First-principles data

We ran r2SCAN on V_Sn[0] in SnGeO4 [I41md, tetragonal] (Sn-rich) and found that its formation energy is 11.2 eV.
We ran r2SCAN on V_Y[0] in YCoGa [Pnma, orthorhombic] (Y-rich) and found that its formation energy is 3.2 eV.
We ran r²SCAN+D4 on V_In[0] (site 4 of 6) in In6GaAlN8 [Pm, monoclinic] (32-atom cell, from the pure elements) (remark: doubtful: it includes the strain energy of another functional's geometry) and found that its formation energy is 6.4 eV.
We ran r2SCAN on V_Ca[0] in post-perovskite CaRhO3 (Ca-rich) and found that its formation energy is 7.5 eV.
When V_Se[0] in wurtzstannite Cu2ZnSiSe4 (site 2a at 0 0.68 0.35, Se-rich) is calculated with r2SCAN, the formation energy is 2.7 eV.
When V_Ga[0] (site 3 of 4) in La2NiGa10 [I4/mmm, tetragonal] (26-atom cell, from the pure elements) is calculated with r2SCAN, the formation energy is 0.8 eV.
We ran revTPSS on Sb_In[0] (3-fold site) in InAlNSb [P3m1, trigonal] (32-atom cell, from the pure elements) (remark: doubtful: it includes the strain energy of another functional's geometry) and found that its formation energy is 1.3 eV.
When Ga_Tl[0] in Li2TlGaSe4 [I-4, tetragonal] (64-atom cell, from the pure elements) is calculated with LDA (remark: doubtful: it includes the strain energy of another functional's geometry), the formation energy is -1.0 eV.
We ran SevenNet-0 (machine-learned potential) on Mg_Co[0] (site 4 of 4) in Mg3HfCo8 [P3m1, trigonal] (36-atom cell, from the pure elements) and found that its formation energy is 0.8 eV.
We ran r²SCAN+rVV10 on a neutral C interstitial in La2CN3Cl [Cmmm] (28-atom cell, from the pure elements) and found that its formation energy is 2.3 eV.
We ran r2SCAN on V_Pd[0] (site 5 of 5) in Sc3Pd12Sb [P4/mmm, tetragonal] (32-atom cell, from the pure elements) and found that its formation energy is 1.3 eV.
We ran r2SCAN on V_Ba[0] in BaZnGe [P63/mmc, hexagonal] (Ba-rich) and found that its formation energy is 3.3 eV.
When V_Au[0] in Ni3AuSi6 [R-3m, rhombohedral] (Au-rich) is calculated with r2SCAN, the formation energy is 1.2 eV.
When V_Ru[0] in CaRuGa2 [Pnma, orthorhombic] (Ru-rich) is calculated with r2SCAN, the formation energy is 1.2 eV.
We ran r²SCAN+SOC on V_Ga[0] in Ta2IrGa3 [P63/mmc, hexagonal] (36-atom cell, from the pure elements) (remark: doubtful: it includes the strain energy of another functional's geometry) and found that its formation energy is 1.3 eV.
We ran r2SCAN on V_O[0] in Sr4CaO5 [C2/m, monoclinic] (O-rich) and found that its formation energy is 6.9 eV.
We ran optPBE-vdW on V_Co[0] (next to 6 Co and 6 Ni) in Co2PtNi3 [C2/m, monoclinic] (36-atom cell, from the pure elements) (remark: doubtful: it includes the strain energy of another functional's geometry) and found that its formation energy is 1.1 eV.
When a neutral In interstitial in In3Al5N6P2 [P3m1] (64-atom cell, from the pure elements) is calculated with r²SCAN+D3(BJ), the formation energy is 5.0 eV.
We ran optB88-vdW on Zr_Ti[0] (site 2 of 2) in ZrTi2Sn2S10 [P3m1, trigonal] (45-atom cell, from the pure elements) (remark: doubtful: it includes the strain energy of another functional's geometry) and found that its formation energy is -0.9 eV.
We ran r²SCAN+rVV10 on V_Te[0] in Cu2ZrTe3 [C2/m, monoclinic] (site 4i at 0.42 0 0.64, Te-rich) and found that its formation energy is 2.9 eV.
When V_Na[0] in CsRbNa2S2 [P4mm, tetragonal] (48-atom cell, from the pure elements) is calculated with r2SCAN, the formation energy is 3.0 eV.
When a neutral Cd vacancy in BeCdSn2P4 [I-4] (Cd-rich) is calculated with r2SCAN (remark: ends as Be on Cd's site beside a vacancy of Be), the formation energy is 3.1 eV.
When Xe_i[0] in Sr3Bi2 [R-3c, rhombohedral] (30-atom cell, Bi-rich) is calculated with PBEsol, the formation energy is 1.2 eV.
When V_Fe[0] in Fe3Al [Fm-3m, cubic] (site 8c at 0.25 0.25 0.25, Fe-rich) is calculated with r2SCAN, the formation energy is 0.5 eV.